Calculated properties

DFT (r2SCAN) run on CaMg6Zn6 intermetallic (#191) finished: EFG Vzz (Ca) = 0.27 ×10²¹ V/m², calcium electric field gradient (EFG) asymmetry parameter = 0.00, size of the Ca NMR quadrupolar coupling CQ = 0.266 MHz, max. NQR freq. (Ca) = 0.057 MHz, EFG Vzz (Zn) = 0.80 ×10²¹ V/m², zinc electric field gradient (EFG) asymmetry parameter = 0.44
r²SCAN+rVV10 run on rubidium barium strontium bromide (Rb2BaSrBr6) (#14) finished: EFG Vzz (Rb) = -2.12 ×10²¹ V/m², rubidium electric field gradient (EFG) asymmetry parameter = 0.69, size of the Rb NMR quadrupolar coupling CQ = 6.83 MHz, max. NQR freq. (Rb) = 3.67 MHz, EFG Vzz (Ba) = -1.43 ×10²¹ V/m², barium electric field gradient (EFG) asymmetry parameter = 0.86
DFT (r2SCAN) run on Sr2MgGeN (P4/mmm) finished: EFG Vzz (Sr) = -11.3 ×10²¹ V/m², strontium electric field gradient (EFG) asymmetry parameter = 0.22, size of the Sr NMR quadrupolar coupling CQ = 83.5 MHz, max. NQR freq. (Sr) = 13.9 MHz, EFG Vzz (Mg) = -6.86 ×10²¹ V/m², magnesium electric field gradient (EFG) asymmetry parameter = 0.00
DFT (r2SCAN) run on magnesium aluminum nitride (Mg3Al2N4) (#15) finished: EFG Vzz (Al) = 1.41 ×10²¹ V/m², aluminum electric field gradient (EFG) asymmetry parameter = 0.87, size of the Al NMR quadrupolar coupling CQ = 4.99 MHz, max. NQR freq. (Al) = 1.35 MHz
r²SCAN+rVV10 run on Rb3Bi2Br3Cl6 (#150) finished: EFG Vzz (Bi) = -5.13 ×10²¹ V/m², bismuth electric field gradient (EFG) asymmetry parameter = 0.00, size of the Bi NMR quadrupolar coupling CQ = 52.3 MHz, max. NQR freq. (Bi) = 8.72 MHz, EFG Vzz (Br) = 21.3 ×10²¹ V/m², bromine electric field gradient (EFG) asymmetry parameter = 0.07
r²SCAN+U+rVV10 run on cesium indium vanadium chloride (Cs3InV2Cl9) (#12) finished: EFG Vzz (In) = -1.42 ×10²¹ V/m², indium electric field gradient (EFG) asymmetry parameter = 0.02, size of the In NMR quadrupolar coupling CQ = 26.5 MHz, max. NQR freq. (In) = 4.42 MHz, EFG Vzz (V) = -3.67 ×10²¹ V/m², vanadium electric field gradient (EFG) asymmetry parameter = 0.18
r²SCAN+U run on CoMn4O8 (R-3m) finished: EFG Vzz (Co) = 11.5 ×10²¹ V/m², cobalt electric field gradient (EFG) asymmetry parameter = 0.00, size of the Co NMR quadrupolar coupling CQ = 117 MHz, max. NQR freq. (Co) = 25.0 MHz
DFT (r2SCAN) run on europium thulium copper sulfide (EuTmCuS3) (#63) finished: EFG Vzz (Eu) = -5.20 ×10²¹ V/m², europium electric field gradient (EFG) asymmetry parameter = 0.96, size of the Eu NMR quadrupolar coupling CQ = 114 MHz, max. NQR freq. (Eu) = 30.2 MHz, EFG Vzz (Cu) = 1.22 ×10²¹ V/m², copper electric field gradient (EFG) asymmetry parameter = 0.76
r²SCAN+rVV10 run on Fr5AgPoO2 (#123) finished: EFG Vzz (Ag) = -27.5 ×10²¹ V/m², silver electric field gradient (EFG) asymmetry parameter = 0.00, EFG Vzz (Po) = 2.21 ×10²¹ V/m², polonium electric field gradient (EFG) asymmetry parameter = 0.00, EFG Vzz (O) = 8.93 ×10²¹ V/m², oxygen electric field gradient (EFG) asymmetry parameter = 0.00
DFT (r2SCAN) run on Ba2Mg7F18 (P-1) finished: EFG Vzz (Ba) = 2.51 ×10²¹ V/m², barium electric field gradient (EFG) asymmetry parameter = 0.67, size of the Ba NMR quadrupolar coupling CQ = 14.3 MHz, max. NQR freq. (Ba) = 7.67 MHz
DFT (r2SCAN) run on Ra3Co(CN)3 (#176) finished: EFG Vzz (Ra) = 25.5 ×10²¹ V/m², radium electric field gradient (EFG) asymmetry parameter = 0.35, EFG Vzz (Co) = 1.19 ×10²¹ V/m², cobalt electric field gradient (EFG) asymmetry parameter = 0.00, size of the Co NMR quadrupolar coupling CQ = 12.0 MHz, max. NQR freq. (Co) = 2.58 MHz
DFT (r2SCAN) run on Ca4RhCu3 intermetallic (#25) finished: EFG Vzz (Rh) = 2.56 ×10²¹ V/m², rhodium electric field gradient (EFG) asymmetry parameter = 0.32
DFT (r2SCAN) run on IrPSe (Pca21) finished: EFG Vzz (P) = 10.3 ×10²¹ V/m², phosphorus electric field gradient (EFG) asymmetry parameter = 0.03, EFG Vzz (Se) = 13.4 ×10²¹ V/m², selenium electric field gradient (EFG) asymmetry parameter = 0.08
DFT (r2SCAN) run on calcium rhodium copper germanide (CaRhCuGe2) (#119) finished: EFG Vzz (Ca) = -0.60 ×10²¹ V/m², calcium electric field gradient (EFG) asymmetry parameter = 0.00, size of the Ca NMR quadrupolar coupling CQ = 0.592 MHz, max. NQR freq. (Ca) = 0.127 MHz, EFG Vzz (Rh) = -3.13 ×10²¹ V/m², rhodium electric field gradient (EFG) asymmetry parameter = 0.00
DFT (r2SCAN) run on CuAgSn4 intermetallic (#15) finished: EFG Vzz (Cu) = -2.63 ×10²¹ V/m², copper electric field gradient (EFG) asymmetry parameter = 0.07, size of the Cu NMR quadrupolar coupling CQ = 14.0 MHz, max. NQR freq. (Cu) = 7.00 MHz, EFG Vzz (Ag) = 2.91 ×10²¹ V/m², silver electric field gradient (EFG) asymmetry parameter = 0.88
r²SCAN+rVV10 run on Ca6Sn2NS (#225) finished: EFG Vzz (S) = 0.00 ×10²¹ V/m²
DFT (r2SCAN) run on La2Pt6AlB (I4mm) finished: EFG Vzz (La) = 2.30 ×10²¹ V/m², size of the La NMR quadrupolar coupling CQ = 11.4 MHz, max. NQR freq. (La) = 2.45 MHz, EFG Vzz (Al) = -1.38 ×10²¹ V/m², aluminum electric field gradient (EFG) asymmetry parameter = 0.00
r²SCAN+rVV10 run on lithium cadmium indium chloride (LiCdIn2Cl5) (#36) finished: EFG Vzz (Li) = 0.093 ×10²¹ V/m², lithium electric field gradient (EFG) asymmetry parameter = 0.42, size of the Li NMR quadrupolar coupling CQ = 0.090 MHz, max. NQR freq. (Li) = 0.046 MHz, EFG Vzz (Cd) = 2.30 ×10²¹ V/m², cadmium electric field gradient (EFG) asymmetry parameter = 0.50
r²SCAN+rVV10 run on RbSrMgBr5 (C2/c) finished: EFG Vzz (Rb) = 4.15 ×10²¹ V/m², rubidium electric field gradient (EFG) asymmetry parameter = 0.33, size of the Rb NMR quadrupolar coupling CQ = 13.4 MHz, max. NQR freq. (Rb) = 6.82 MHz, EFG Vzz (Sr) = -5.71 ×10²¹ V/m², strontium electric field gradient (EFG) asymmetry parameter = 0.12
DFT (r2SCAN) run on La4NiIr3 intermetallic (#25) finished: EFG Vzz (Ni) = 3.87 ×10²¹ V/m², nickel electric field gradient (EFG) asymmetry parameter = 0.07, size of the Ni NMR quadrupolar coupling CQ = 15.1 MHz, max. NQR freq. (Ni) = 7.58 MHz
DFT (r2SCAN) run on copper gold aluminum sulfide (CuAuAl2S4) (#121) finished: EFG Vzz (Cu) = -2.93 ×10²¹ V/m², copper electric field gradient (EFG) asymmetry parameter = 0.00, size of the Cu NMR quadrupolar coupling CQ = 15.6 MHz, max. NQR freq. (Cu) = 7.79 MHz, EFG Vzz (Al) = 1.03 ×10²¹ V/m², aluminum electric field gradient (EFG) asymmetry parameter = 0.00
r²SCAN+U run on barium copper iridium oxide (Ba2CuIrO6) (#139) finished: EFG Vzz (Ba) = 0.28 ×10²¹ V/m², size of the Ba NMR quadrupolar coupling CQ = 1.62 MHz, max. NQR freq. (Ba) = 0.810 MHz, EFG Vzz (Cu) = -21.2 ×10²¹ V/m², copper electric field gradient (EFG) asymmetry parameter = 0.01
DFT (r2SCAN) run on Cd2ScTaO6 (P21/c) finished: EFG Vzz (Cd) = -6.30 ×10²¹ V/m², cadmium electric field gradient (EFG) asymmetry parameter = 0.11, EFG Vzz (Sc) = 1.31 ×10²¹ V/m², scandium electric field gradient (EFG) asymmetry parameter = 0.51, size of the Sc NMR quadrupolar coupling CQ = 6.99 MHz, max. NQR freq. (Sc) = 1.46 MHz
DFT (r2SCAN) run on zirconium cobalt germanide (Zr2Co3Ge4) (#64) finished: EFG Vzz (Zr) = -5.68 ×10²¹ V/m², zirconium electric field gradient (EFG) asymmetry parameter = 0.58, size of the Zr NMR quadrupolar coupling CQ = 24.2 MHz, max. NQR freq. (Zr) = 6.86 MHz
DFT (r2SCAN) run on MnPd4 intermetallic (#87) finished: EFG Vzz (Mn) = -0.15 ×10²¹ V/m², manganese electric field gradient (EFG) asymmetry parameter = 0.00, size of the Mn NMR quadrupolar coupling CQ = 1.21 MHz, max. NQR freq. (Mn) = 0.362 MHz, EFG Vzz (Pd) = 1.86 ×10²¹ V/m², palladium electric field gradient (EFG) asymmetry parameter = 0.12
DFT (r2SCAN) run on zirconium titanium nitride (ZrTi3N4) (#221) finished: EFG Vzz (Zr) = 0.00 ×10²¹ V/m², EFG Vzz (Ti) = 0.43 ×10²¹ V/m², titanium electric field gradient (EFG) asymmetry parameter = 0.00, size of the Ti NMR quadrupolar coupling CQ = 2.57 MHz, max. NQR freq. (Ti) = 0.550 MHz
DFT (r2SCAN) run on Ca3Cu9Ga2 (Immm) finished: EFG Vzz (Ga) = 9.76 ×10²¹ V/m², gallium electric field gradient (EFG) asymmetry parameter = 0.11, size of the Ga NMR quadrupolar coupling CQ = 40.3 MHz, max. NQR freq. (Ga) = 20.2 MHz
DFT (r2SCAN) run on Ni2RuInB (P4/mmm) finished: EFG Vzz (Ni) = 1.99 ×10²¹ V/m², nickel electric field gradient (EFG) asymmetry parameter = 0.85, size of the Ni NMR quadrupolar coupling CQ = 7.81 MHz, max. NQR freq. (Ni) = 4.35 MHz, EFG Vzz (Ru) = -8.53 ×10²¹ V/m², ruthenium electric field gradient (EFG) asymmetry parameter = 0.00
DFT (r2SCAN) run on Cs2MoAs2O9 (P-1) finished: EFG Vzz (Mo) = 8.60 ×10²¹ V/m², molybdenum electric field gradient (EFG) asymmetry parameter = 0.90, size of the Mo NMR quadrupolar coupling CQ = 4.58 MHz, max. NQR freq. (Mo) = 1.23 MHz
DFT (r2SCAN) run on LaNi2GeP (#107) finished: EFG Vzz (La) = -1.06 ×10²¹ V/m², lanthanum electric field gradient (EFG) asymmetry parameter = 0.00, size of the La NMR quadrupolar coupling CQ = 5.29 MHz, max. NQR freq. (La) = 1.13 MHz, EFG Vzz (Ni) = -1.14 ×10²¹ V/m², nickel electric field gradient (EFG) asymmetry parameter = 0.92
DFT (r2SCAN) run on ScAlO3 (scandium aluminate) (#11) finished: EFG Vzz (Sc) = -2.65 ×10²¹ V/m², scandium electric field gradient (EFG) asymmetry parameter = 0.91, size of the Sc NMR quadrupolar coupling CQ = 14.1 MHz, max. NQR freq. (Sc) = 2.75 MHz, EFG Vzz (Al) = -1.01 ×10²¹ V/m², aluminum electric field gradient (EFG) asymmetry parameter = 0.35
r²SCAN+rVV10 run on strontium silver antimonide (SrAg2Sb2) (#139) finished: EFG Vzz (Sr) = 1.03 ×10²¹ V/m², strontium electric field gradient (EFG) asymmetry parameter = 0.00, size of the Sr NMR quadrupolar coupling CQ = 7.60 MHz, max. NQR freq. (Sr) = 1.27 MHz, EFG Vzz (Ag) = -1.56 ×10²¹ V/m², silver electric field gradient (EFG) asymmetry parameter = 0.00